Computed values

CdBr2 (cadmium bromide) (R-3m, no. 166), temperature: 300 K by r2SCAN+rVV10 => lattice thermal conductivity along the a axis within a single 100 nm grain 1.9 W m⁻¹ K⁻¹, phonon thermal conductivity in the b direction inside one 100 nm grain 1.9 W m⁻¹ K⁻¹, intragrain lattice thermal conductivity along c for a grain size of 100 nm 0.42 W m⁻¹ K⁻¹
Ga2O3 (gallium oxide) (P63/mmc, no. 194), temperature: 300 K by r²SCAN => lattice thermal conductivity along the a axis within a single 100 nm grain 5.1 W m⁻¹ K⁻¹, phonon thermal conductivity in the b direction inside one 100 nm grain 5.1 W m⁻¹ K⁻¹, intragrain lattice thermal conductivity along c for a grain size of 100 nm 4.8 W m⁻¹ K⁻¹
SnSi2As4 (P-42m, no. 111), temperature: 600 K by r²SCAN => lattice thermal conductivity along the a axis within a single 100 nm grain 4.3 W m⁻¹ K⁻¹, phonon thermal conductivity in the b direction inside one 100 nm grain 4.3 W m⁻¹ K⁻¹, intragrain lattice thermal conductivity along c for a grain size of 100 nm 2.5 W m⁻¹ K⁻¹
ZnSiF6 (zinc hexafluorosilicate) (R-3, no. 148), temperature: 300 K by r²SCAN => lattice thermal conductivity along the a axis within a single 100 nm grain 3.4 W m⁻¹ K⁻¹, phonon thermal conductivity in the b direction inside one 100 nm grain 3.4 W m⁻¹ K⁻¹, intragrain lattice thermal conductivity along c for a grain size of 100 nm 4.5 W m⁻¹ K⁻¹
CsDyCdSe3 (Cmcm, no. 63), temperature: 300 K by r2SCAN+rVV10 => lattice thermal conductivity along the a axis within a single 100 nm grain 1.6 W m⁻¹ K⁻¹, phonon thermal conductivity in the b direction inside one 100 nm grain 0.49 W m⁻¹ K⁻¹, intragrain lattice thermal conductivity along c for a grain size of 100 nm 1.1 W m⁻¹ K⁻¹
CrBr3 (R-3), at 300 K by r2SCAN+U+rVV10 => lattice thermal conductivity along the a axis within a single 100 nm grain 4.0 W m⁻¹ K⁻¹, phonon thermal conductivity in the b direction inside one 100 nm grain 4.0 W m⁻¹ K⁻¹, intragrain lattice thermal conductivity along c for a grain size of 100 nm 0.57 W m⁻¹ K⁻¹
Cu2GaAlSe4 (I-42m, no. 121), temperature: 300 K by r²SCAN => lattice thermal conductivity along the a axis within a single 100 nm grain 3.5 W m⁻¹ K⁻¹, phonon thermal conductivity in the b direction inside one 100 nm grain 3.5 W m⁻¹ K⁻¹, intragrain lattice thermal conductivity along c for a grain size of 100 nm 2.3 W m⁻¹ K⁻¹
LiYF4 (I41/a), at 300 K by r²SCAN => lattice thermal conductivity along the a axis within a single 100 nm grain 3.6 W m⁻¹ K⁻¹, phonon thermal conductivity in the b direction inside one 100 nm grain 3.6 W m⁻¹ K⁻¹, intragrain lattice thermal conductivity along c for a grain size of 100 nm 4.8 W m⁻¹ K⁻¹
AgCu2NbSe4 (P-42m), at 600 K by r2SCAN+rVV10 => lattice thermal conductivity along the a axis within a single 100 nm grain 1.3 W m⁻¹ K⁻¹, phonon thermal conductivity in the b direction inside one 100 nm grain 1.3 W m⁻¹ K⁻¹, intragrain lattice thermal conductivity along c for a grain size of 100 nm 0.89 W m⁻¹ K⁻¹
Cr3BO6 (Pnma, no. 62), temperature: 300 K by r2SCAN+U => lattice thermal conductivity along the a axis within a single 100 nm grain 14 W m⁻¹ K⁻¹, phonon thermal conductivity in the b direction inside one 100 nm grain 15 W m⁻¹ K⁻¹, intragrain lattice thermal conductivity along c for a grain size of 100 nm 16 W m⁻¹ K⁻¹
La2ZnPdO6 (P21/c, no. 14), temperature: 600 K by r²SCAN => lattice thermal conductivity along the a axis within a single 100 nm grain 1.9 W m⁻¹ K⁻¹, phonon thermal conductivity in the b direction inside one 100 nm grain 1.7 W m⁻¹ K⁻¹, intragrain lattice thermal conductivity along c for a grain size of 100 nm 1.9 W m⁻¹ K⁻¹
Sr6GaRu2O12 (C2/m, no. 12), temperature: 600 K by r²SCAN (remark: metallic, and in good metals electrons carry most of the heat; the lattice part leaves out scattering by electrons, so may be too high) => lattice thermal conductivity along the a axis within a single 100 nm grain 1.7 W m⁻¹ K⁻¹, phonon thermal conductivity in the b direction inside one 100 nm grain 1.8 W m⁻¹ K⁻¹, intragrain lattice thermal conductivity along c for a grain size of 100 nm 1.6 W m⁻¹ K⁻¹